First-principles data

DFT (r2SCAN) gives a dilute Cd solute in CoB (Pnma) an E_sol(Cd) of 3.94 eV, a Cd solution enthalpy at saturation of 3.94 eV and a Cd solute misfit volume ΔV of 9.4 Å3.